Calculated properties

r²SCAN predicts that Nb<sub>4</sub>TaC<sub>5</sub> (space group No. 71) has an E<sub>ads</sub>(F) from r2SCAN of -1.616 eV. r²SCAN predicts that cubic tricobalt tetraselenide(111) has an E<sub>ads</sub>(F) from r2SCAN of 1.107 eV.